Simulation summary

formula	symmetry	theory	result
Bi$_2$CuO$_{12}$Se$_4$	P2$_1$/c	r2SCAN	unit cell volume 590.9 Å³; number of formula units Z 2
DyRhSi	Pnma	r2SCAN	unit cell volume (12 atoms) 214.2 Å³
In3S	Imm2	r2SCAN	unit-cell volume 212.7 Å³; number of formula units Z 2; volume per atom 26.59 Å³
LiSTeY	R$\bar{3}$m	PBEsol	volume of the unit cell (hexagonal axes, Z = 6) 580.7 Å³